crystal & symmetry & system & theory & mean outward displacement of first-shell atoms from the defect site [angstrom] & maximum host-atom displacement Δr_max [angstrom] \\
\hline
monoclinic CaPdIn4 & P21/m & Va_In[0] center (next to 3 Ca, 6 In and 3 Pd), 24 atoms per supercell & DFT (r2SCAN) & -0.050 & 0.140 \\
monoclinic Al2Si2O7 & P21/c & Va_O[0] center (site 3 of 4), 44 atoms per supercell & DFT (r2SCAN) & -0.329 & 0.331 \\